Computed values

LaPdPtGe2 [P4/nmm] | DFT-r2SCAN | elastic constant (C11) 202 GPa | elastic constant (C12) 71.1 GPa | elastic constant (C13) 109 GPa | elastic constant (C33) 177 GPa | elastic constant (C44) 53.2 GPa | elastic constant (C66) 32.3 GPa
C9H11Cu2N15(011) surface [P-1], N (out of HN) termination above H, H, HN, H (out of HN) and C2H | r2SCAN+rVV10 | surface energy 0.22 J/m²